First-principles data

At the r2SCAN+D3(BJ) level, Al$_{3}$Sb$_{2}$As (space group P3m1, trigonal) shows a conventional cell volume of 160.9 Å³ and a number of atoms in the cell of 6.
At the r2SCAN+rVV10 level, NaFeO2 (space group P63/mmc) shows a unit cell volume of 83.92 Å³, a number of atoms in the cell of 8 and a volume per atom of 10.49 Å³.
At the EAM (force field) level, Au$_{5}$Ag (space group P-62m, hexagonal) shows a unit cell volume (6 atoms) of 101.6 Å³.
At the r²SCAN level, ScRh$_{5}$ (space group Cmmm, orthorhombic) shows a unit cell volume of 173.8 Å³, a number of atoms in the cell of 12 and a volume per atom of 14.48 Å³.
At the MACE-MPA-0 (machine-learned potential) level, AlB5O (space group C2/m) shows a unit-cell volume of 240.2 Å³, a number of atoms in the cell of 28 and a volume per atom of 8.579 Å³.
According to PBEsol, Mn$_{2}$SiSe$_{4}$ (space group Cmmm, orthorhombic) has a cell volume V of 277.5 Å³ and a number of formula units Z of 2.
At the r²SCAN level, EuGdCuS$_{3}$ (space group Cmcm, orthorhombic) shows a conventional cell volume of 517.7 Å³ and a number of atoms in the cell of 24.
At the PBEsol level, Ag$_{4}$TiGeSe$_{2}$Te$_{4}$ (space group Cm, monoclinic) shows a unit cell volume of 673.8 Å³ and a number of formula units Z of 2.
At the mBEEF level, ZrHf$_{2}$B$_{6}$ (space group P6/mmm, hexagonal) shows a unit cell volume (Z = 1) of 88.55 Å³.
According to r²SCAN, Sc$_{3}$CoAl$_{3}$Sn$_{2}$ (space group P-62m, hexagonal) has a conventional cell volume (9 atoms) of 170.6 Å³ and a volume per atom of 18.96 Å³.
According to PET-OMat-S (machine-learned potential), YGa$_{3}$ (space group Pm-3m, cubic) has a unit cell volume (4 atoms) of 79.11 Å³.
At the r²SCAN level, La$_{3}$Cu$_{3}$Zn (space group Cmcm, orthorhombic) shows a volume of the unit cell of 633.4 Å³, a number of formula units Z of 4 and a volume per atom of 22.62 Å³.